With PBEsol, we obtain for La₆SbAs₅ [C2/m] a conventional cell volume (24 atoms) of 703.8 Å³.

Calculations on Li4NF [R-3m] with PET-MAD-S 1.6 (machine-learned potential) yield a conventional cell volume (hexagonal axes, 18 atoms) of 177.8 Å³.

Calculations on In₂Pd₄YCa [P6̄m2] with r²SCAN yield a conventional cell volume (Z = 1) of 163.4 Å³ and a volume per atom of 20.42 Å³.

Calculations on Sn₂LaKO₆ [I4̄2m] with r2SCAN+rVV10 yield a conventional cell volume of 262.4 Å³, a number of formula units Z of 2 and a volume per atom of 13.12 Å³.

With r²SCAN, we obtain for Ti4Zn5 [I4/mmm] a conventional cell volume (Z = 2) of 276.5 Å³.

With r²SCAN, we obtain for Ca2CuIn3 [P3m1] a conventional cell volume (Z = 1) of 149.8 Å³.

Calculations on MgSi₂O₅ [P2/c] with r²SCAN yield a conventional cell volume of 462.7 Å³ and a number of formula units Z of 4.

With PBE, we obtain for ScYO₃ [R3̄c] a conventional cell volume (hexagonal axes) of 382.6 Å³ and a number of formula units Z of 6.

With HSE06, we obtain for Be2Si2P3As [C2] a conventional cell volume of 273.8 Å³, a number of formula units Z of 2 and a volume per atom of 17.11 Å³.

With PBEsol, we obtain for Na2ZnGeO4 [C2221] a conventional cell volume of 432.3 Å³ and a number of atoms in the cell of 32.

With PBE, we obtain for ZrCrCN [Cm] a conventional cell volume (8 atoms) of 86.32 Å³ and a volume per atom of 10.79 Å³.

With PBEsol, we obtain for In₂S₂Se [Immm] a conventional cell volume of 243.2 Å³ and a number of formula units Z of 2.

Calculations on NbZrBaKO₆ [F4̄3m] with PBEsol yield a conventional cell volume (40 atoms) of 547.7 Å³ and a volume per atom of 13.69 Å³.

Calculations on Ru5Rh [P-3m1] with WC yield a conventional cell volume (Z = 2) of 162.2 Å³ and a volume per atom of 13.52 Å³.

Calculations on Ga₄PtRu₂ [I4/mmm] with PBEsol yield a conventional cell volume of 211.2 Å³, a number of formula units Z of 2 and a volume per atom of 15.09 Å³.

Calculations on Al₂CuLiTe₄ [I4̄] with r²SCAN yield a conventional cell volume (Z = 2) of 456.8 Å³ and a volume per atom of 28.55 Å³.